Simulation summary

## orthorhombic AlCd2AgS4 (space group Pmn2_1, orthorhombic), (110) surface plane
DFT-r2SCAN results
surface ionization potential (semilocal DFT): 6.31 eV
surface electron affinity (semilocal DFT): 4.32 eV

## triclinic W2CuLaO8 (space group P-1, triclinic), (100) surface plane, top layer O, then O and LaO, from the bulk band edges
DFT-r2SCAN results
surface IP: 4.7 eV

## orthorhombic Sn2TeSe (space group Pmc2_1, orthorhombic)
r²SCAN+rVV10 results
energy barrier for interlayer sliding: 7.00 meV/Å²
sliding barrier ΔE_slide (larger value if there are two inequivalent gaps): 7.00 meV/Å²

## triclinic MoScO4 (space group P-1, triclinic), no spin
DFT-r2SCAN results
calculated lowest direct bandgap: 1.01 eV